{"compound": "cesium gallium sulfide (CsGa3S5)", "space_group": "P21/c", "method": "r2SCAN+rVV10", "remark": "without LO-TO splitting", "highest phonon wavenumber at q = 0 (without LO–TO splitting) [cm^-1]": 428}
{"compound": "tetragonal AlInAs2(001) [zincblende (100)] with a cubic CuI(100) overlayer, fit 4", "method": "r2SCAN+rVV10", "shortest interatomic distance across the interface [Å]": 2.31}
{"compound": "MgCd3O4", "space_group": "P-43m", "system": "(110) surface, ending in MgCdO2 over O and, on the other side, ending in O over 2 Cd", "method": "DFT-r2SCAN", "average surface energy [J m-2]": 1.04, "ESS − EV (filled surface states) [eV]": 0.26, "directionally averaged mean tensile surface stress f [N/m]": -0.7}
{"compound": "Na5YMo4O16", "space_group": "I41/a", "method": "DFT-r2SCAN", "r2SCAN band gap without spin-orbit coupling [eV]": 4.29}
{"compound": "CuAl", "space_group": "Pm-3m", "method": "DFT (LDA)", "DOS within ~0.4 eV of EF [states/eV per atom]": 0.316}
{"compound": "hafnium zinc nitride (Hf2ZnN)", "space_group": "P63/mmc", "system": "under 4.5 GPa", "method": "rev-vdW-DF2", "atomic volume [Å^3/atom]": 15}
{"compound": "rubidium silver plutonium sulfide (RbAgPuS3)", "space_group": "Cmcm", "method": "r2SCAN+rVV10", "energy above hull (E_hull) [meV/atom]": 0.0, "cohesive energy [eV/atom]": 4.24, "density ρ [g/cm3]": 5.79, "formation energy E_f calculated with spin–orbit coupling (SOC) [eV/atom]": -1.423}
{"compound": "Cu2HgSiSe4", "space_group": "Pmn21", "method": "HSE06 + SOC", "σa/τ (undoped, 600 K) [×10¹⁸ per Ω m s]": 0.00023, "σa/τ (undoped, 900 K) [×10¹⁸ per Ω m s]": 0.012, "σb/τ (undoped, 600 K) [×10¹⁸ per Ω m s]": 0.00017, "σb/τ (undoped, 900 K) [×10¹⁸ per Ω m s]": 0.0083, "conductivity-to-relaxation-time ratio (undoped, c direction, 600 K) [×10¹⁸ per Ω m s]": 0.00020, "conductivity-to-relaxation-time ratio (undoped, c direction, 900 K) [×10¹⁸ per Ω m s]": 0.010}